When AgF6IrTl (C2, no. 5) is calculated with DFT-r2SCAN, the total magnetic moment per atom is 0.11 μB per atom.

We ran r2SCAN+rVV10 on RbK3Pa2Se6 (C2/m) and found that its total magnetic moment per atom is 0.00 μB per atom.

When C18H22CoN4O16 (P-1, no. 2) is calculated with r2SCAN+rVV10, the total magnetic moment per atom is 0.05 μB per atom.

When C2EuNaO6 (Pmc2_1, no. 26) is calculated with DFT-r2SCAN, the total magnetic moment per atom is 0.60 μB per atom.

When CrCu2NZn (P4/mmm, no. 123) is calculated with DFT-r2SCAN, the total magnetic moment per atom is 0.60 μB per atom.

We ran DFT-r2SCAN on NpO6ScZr (P4_2nm, no. 102) and found that its total magnetic moment per atom is 0.22 μB per atom.

When NbNi2Rh6 (C2/m, no. 12) is calculated with DFT-r2SCAN, the total magnetic moment per atom is 0.22 μB per atom.

When 2H-AlCuO2 is calculated with r2SCAN+U+rVV10, the total magnetic moment per atom is 0.00 μB per atom.

When Ru4CoAu4 (I4/mmm) (-3.6% biaxial strain in the (100) plane, other dimensions held) is calculated with HISS, the total magnetic moment per atom is 1.12 μB per atom.

We ran DFT-r2SCAN on Pd5InAl2 (I4/mmm) and found that its total magnetic moment per atom is 0.00 μB per atom.

When Br8PuSr2Tl (P2/m, no. 10) is calculated with r2SCAN+U, the total magnetic moment per atom is 0.42 μB per atom.

We ran DFT-r2SCAN on Zn5Sn3VN9 (P21) and found that its total magnetic moment per atom is 0.00 μB per atom.